DFT results

formula  symmetry  system  theory  remark  result  experiment
Ba2Mg3AgGe4  P-4m2  -  DFT (r2SCAN)  -  reflectance (450 nm) 46 %; reflectance (550 nm) 36 %; reflectance (633 nm) 29 %; reflectance (650 nm) 29 %  -
ordered Ge0.125Si0.875  Cm  -2.4% biaxial strain in the (001) plane, other dimensions held  LC-ωPBE  -  calculated band gap 5.04 eV  -
L12 Pd3Sn  Pm-3m  neutral Sn vacancy, Sn-rich  DFT (r2SCAN)  -  unrelaxed formation energy 3.65 eV; change of net moment 0.0 μB  -
Sn4ZnTe5  I4  -  hybrid DFT (HSE06)  without LO-TO splitting  highest zone-center phonon 147 cm-1  -
Cu6InO8Cl  Fm-3m  -  DFT (r2SCAN)  -  nearest neighbours (Cu–O) 1.90 Å; nearest neighbours (In–O) 2.25 Å; nearest neighbours (Cu–Cl) 3.22 Å  -
Sc5Te4  I4/m  -  hybrid DFT (HSE06)  -  sizes of the largest moments within atomic spheres (Sc) 0.68 μB  -
Mg2Ir3PdSn4  P-4m2  -  DFT (r2SCAN)  -  states at the Fermi level per eV per atom of its element (Pd 4d) 0.13; states at the Fermi level per eV per atom of its element (Ir 5d) 0.50; states at the Fermi level per eV per atom of its element (Sn 5s) 0.056; states at the Fermi level per eV per atom of its element (Sn 5p) 0.37  -
CuSnTe2  P2/m  -  r2SCAN+rVV10  -  interband ε2 (0.5 eV) 29; interband ε2 (0.75 eV) 22; interband ε2 (1 eV) 16; interband ε2 (1.25 eV) 15; interband ε2 (1.5 eV) 14; interband ε2 (2 eV) 15  -
I-42d CdSnP2(110)/F-43m CuI(110) interface  -  -  r2SCAN+rVV10 with dielectric-dependent hybrid r2SCAN band edges  not checked against measurements  valence offset (film less substrate) 0.01 eV; conduction offset (film less substrate) -1.64 eV  -
Ba4HfIr3O12  R-3m  -  DFT (r2SCAN)  -  electrons per atom (filled shells, Ba 5p) 5.9; band centre from the Fermi level (filled shells, Ba 5p) -12.16 eV; electrons per atom (filled shells, Hf 5d) 1.8; band centre from the Fermi level (filled shells, Hf 5d) -4.43 eV; electrons per atom (filled shells, Ir 5d) 6.7; band centre from the Fermi level (filled shells, Ir 5d) -3.89 eV  -
P6/mmm TaB2(0001) on top of Fddd RuGa2(001)  -  -  r2SCAN+rVV10  this method failed a lab check: work of separation  work of separation 4.64 J/m²  -
Sr2PdBr  P2_1/m  -  r2SCAN+rVV10  -  field gradient Vzz (Br) -0.97 ×10²¹ V/m²; field gradient's asymmetry (Br) 0.39; quadrupole coupling size (Br) 7.25 MHz; highest NQR line (Br) 3.71 MHz  -
Cs6OTeS  P3m1  -  DFT (r2SCAN)  -  formation energy -1.19 eV/atom  -
Sr3Sc2O5Te  P4/mmm  -  DFT (r2SCAN)  -  nearest neighbours (Sc–O) 1.96 Å; nearest neighbours (Sr–O) 2.55 Å; nearest neighbours (Sr–Te) 3.48 Å  -
sidorenkite (sodium manganese carbonophosphate)  -  -  r2SCAN+U  -  shear modulus 20.8 GPa; Young's modulus 56.5 GPa; Poisson ratio 0.36; density 3.00 g/cm³; hydrostatic bulk modulus 63.5 GPa; universal anisotropy index 7.1  density = 2.9 g/cm³ (sidorenkite)
Lu2NiO3(O2)  C2/m  -  r2SCAN+U  -  formation energy -2.71 eV/atom  -